Simulation summary

K4LiPu3O12 (Im-3m, no. 229)
functional: hybrid DFT (HSE06)
calculated VBM–CBM gap: 2.27 eV